* FeBeLaO4 [P63]: r2SCAN+U volume of the conventional unit cell 177.1 Å³, number of formula units Z 2, volume per atom 12.65 Å³
* strontium plumbate [I4/mcm]: r2SCAN50 volume of the conventional unit cell (20 atoms) 279.0 Å³